Calculated properties

compound & symmetry & case & theory & remark & result \\
\hline
Mg2Rh2Ga & P4/mbm & - & DFT-r2SCAN & - & unscreened plasma energy of free electrons 4.33 eV; least unscreened plasma energy over polarisations 2.85 eV; lowest plasmon 13.72 eV; interband onset 0.31 eV; sunlight absorbed by an opaque piece 46 %; daylight through a 10 nm film 30 % \\
CdI2-type cobalt(II) bromide & - & - & DFT-HSE06 & - & electronic permittivity 4.05; refractive index 2.01; birefringence 0.208; reflectance below the gap 0.113; electronic polarisability 8.91 Å³ per formula unit \\
Ba₂HfZrO₆ & Fm3̄m & - & DFT-r2SCAN & - & mean electron mass 0.54 m_e \\
zinc-blende Si₀.₅Ge₀.₅ & - & C_Si–V_Ge, ordered alloy phase & DFT-r2SCAN & C_Si–v_Ge(-1) can rearrange into a lower defect; C_Si(0) can rearrange into a lower defect; v_Ge(-1) can rearrange into a lower defect & binding energy (positive if they attract) (C_Si(0) + v_Ge(-1) → C_Si–v_Ge(-1)) 0.43 eV \\
Sc₂TeSe₂ & Immm & N_Te defect, at the chemical potential limit most favorable to the defect & r²SCAN+rVV10 with HSE06 band edges & - & formation energy with Fermi level at valence band top (charge 0) 3.01 eV; formation energy with Fermi level at valence band top (charge -1) 3.02 eV \\
V₂(PO₄)₃ & P2₁/c & - & r²SCAN+U & - & other spins edge below the valence band top 1.07 eV; other spins edge above the conduction band bottom 0.10 eV \\
tetragonal ZrO₂(101) on an orthorhombic CaSc₂O₄(100) substrate & - & - & r²SCAN+rVV10 & - & work of separation 1.10 J/m²; shortest distance across 2.03 Å; interface dipole 1.47 eV \\
HfZrTaSe₆ & R3 & - & rev-vdW-DF2 & - & energy of formation -1.15 eV/atom \\